Task: estimate the r2SCAN+rVV10 result for Rb2LiAmBr6 in Fm-3m.
Answer: Am spin moment magnitude (with SOC) 5.62 μ_B and total spin moment M_spin with spin–orbit coupling (SOC) 5.84 μB per formula unit

Task: estimate the r²SCAN result for MnIr8 in I4/mmm.
Answer: Mn spin moment magnitude (with SOC) 3.30 μ_B, Ir spin moment magnitude (with SOC) 0.24 μ_B and total spin moment M_spin with spin–orbit coupling (SOC) 1.32 μB per formula unit

Q: What does r²SCAN give for PdSbO4 in Pnc2?
A: The Pd spin moment magnitude (with SOC) is 0.57 μ_B.

Q: What does r²SCAN give for Sc2Co2Sn in Immm?
A: The Sc spin moment magnitude (with SOC) is 0.31 μ_B, the Co spin moment magnitude (with SOC) is 1.24 μ_B and the total spin moment M_spin with spin–orbit coupling (SOC) is 1.14 μB per formula unit.

Task: estimate the r²SCAN result for NiRuPt6 in C2/m.
Answer: Ni spin moment magnitude (with SOC) 1.02 μ_B, Ru spin moment magnitude (with SOC) 1.39 μ_B, Pt spin moment magnitude (with SOC) 0.24 μ_B and total spin moment M_spin with spin–orbit coupling (SOC) 3.75 μB per formula unit

Q: What does r²SCAN give for Yb2RhIrO6 in C2/m?
A: The Yb spin moment magnitude (with SOC) is 0.65 μ_B, the Ir spin moment magnitude (with SOC) is 0.17 μ_B and the total spin moment M_spin with spin–orbit coupling (SOC) is 1.76 μB per formula unit.

Task: estimate the r²SCAN result for Ca2FeRhSn4 in Amm2.
Answer: Fe spin moment magnitude (with SOC) 2.63 μ_B and total spin moment M_spin with spin–orbit coupling (SOC) 2.25 μB per formula unit

Task: estimate the r²SCAN result for V4MoIr5 in P4/mmm.
Answer: V spin moment magnitude (with SOC) 0.72 μ_B and total spin moment M_spin with spin–orbit coupling (SOC) 3.07 μB per formula unit

Q: What does r2SCAN+U+rVV10 give for CdI2-type vanadium diiodide?
A: The V spin moment magnitude (with SOC) is 2.69 μ_B.

Q: What does r²SCAN give for AcAlPuO6 in P312?
A: The Pu spin moment magnitude (with SOC) is 1.84 μ_B and the total spin moment M_spin with spin–orbit coupling (SOC) is 1.81 μB per formula unit.

Task: estimate the r2SCAN+rVV10 result for Cu2FeGeTe4 in I-42m.
Answer: Fe spin moment magnitude (with SOC) 3.23 μ_B

Q: What does r²SCAN give for Cs2PaO4 in I4/mmm?
A: The O spin moment magnitude (with SOC) is 0.00 μ_B.

Q: What does r2SCAN+rVV10 give for C12H32O22Yb2 in P-1?
A: The Yb spin moment magnitude (with SOC) is 0.87 μ_B and the total spin moment M_spin with spin–orbit coupling (SOC) is 0.92 μB per formula unit.

Task: estimate the r2SCAN+U+rVV10 result for Tl2MnCrBr6 in I4/m.
Answer: Mn spin moment magnitude (with SOC) 4.50 μ_B and Cr spin moment magnitude (with SOC) 3.59 μ_B

Task: estimate the r2SCAN+U+rVV10 result for CsTl2WCl8 in P2/m.
Answer: W spin moment magnitude (with SOC) 0.67 μ_B

Q: What does r2SCAN+rVV10 give for Rb2PaCl4F2 in C2/m?
A: The Pa spin moment magnitude (with SOC) is 0.71 μ_B and the total spin moment M_spin with spin–orbit coupling (SOC) is 0.94 μB per formula unit.

Task: estimate the r²SCAN result for LiUTa2N4 in P2/m.
Answer: U spin moment magnitude (with SOC) 0.71 μ_B

Task: estimate the r2SCAN+U result for Ba2CuWO6 in C2.
Answer: Cu spin moment magnitude (with SOC) 0.68 μ_B

Q: What does r²SCAN give for Cm2WN4 in Fddd?
A: The magnitude of the Cm spin magnetic moment with spin-orbit coupling is 6.20 μ_B.

Q: What does r²SCAN give for Co3Te8 in R-3?
A: The Co spin moment magnitude (with SOC) is 0.59 μ_B and the total spin moment M_spin with spin–orbit coupling (SOC) is 1.00 μB per formula unit.

Task: estimate the r²SCAN result for Ba2NpHfO6 in C2/m.
Answer: Np spin moment magnitude (with SOC) 2.45 μ_B

Q: What does r²SCAN give for EuPtSi in P2_13?
A: The Eu spin moment magnitude (with SOC) is 6.75 μ_B and the total spin moment M_spin with spin–orbit coupling (SOC) is 6.91 μB per formula unit.

Task: estimate the r2SCAN+rVV10 result for CsNp2Cl6 in C2/m.
Answer: Np spin moment magnitude (with SOC) 3.78 μ_B and total spin moment M_spin with spin–orbit coupling (SOC) 8.77 μB per formula unit

Q: What does r²SCAN give for Mg2Ta2FeCoIr2 in P-4m2?
A: The Fe spin moment magnitude (with SOC) is 1.73 μ_B, the Co spin moment magnitude (with SOC) is 1.48 μ_B, the Ir spin moment magnitude (with SOC) is 0.12 μ_B and the total spin moment M_spin with spin–orbit coupling (SOC) is 0.13 μB per formula unit.

Task: estimate the r2SCAN+rVV10 result for RbZn2NpCl8 in R-3.
Answer: Np spin moment magnitude (with SOC) 3.56 μ_B and total spin moment M_spin with spin–orbit coupling (SOC) 3.88 μB per formula unit

Q: What does r2SCAN+U+rVV10 give for Na2MnI5 in Cm?
A: The Mn spin moment magnitude (with SOC) is 4.31 μ_B and the total spin moment M_spin with spin–orbit coupling (SOC) is 4.08 μB per formula unit.

Task: estimate the r²SCAN result for MoMn2Ir in Imm2.
Answer: Mo spin moment magnitude (with SOC) 0.86 μ_B, Mn spin moment magnitude (with SOC) 3.40 μ_B and Ir spin moment magnitude (with SOC) 0.14 μ_B

Task: estimate the r²SCAN result for Nb6VW in Amm2.
Answer: V spin moment magnitude (with SOC) 1.60 μ_B

Q: What does r²SCAN give for Fe3NiIr2 in Cmmm?
A: The Fe spin moment magnitude (with SOC) is 3.14 μ_B.

Q: What does r²SCAN give for Fe4PdPt3 in Pmmm?
A: The Fe spin moment magnitude (with SOC) is 3.28 μ_B, the Pd spin moment magnitude (with SOC) is 0.37 μ_B, the Pt spin moment magnitude (with SOC) is 0.41 μ_B and the total spin moment M_spin with spin–orbit coupling (SOC) is 14.20 μB per formula unit.

Task: estimate the r2SCAN+rVV10 result for Fr2LiCmI6 in Fm-3m.
Answer: magnitude of the Cm spin magnetic moment with spin-orbit coupling 6.64 μ_B

Task: estimate the r²SCAN result for URhSn in P-62m.
Answer: U spin moment magnitude (with SOC) 2.10 μ_B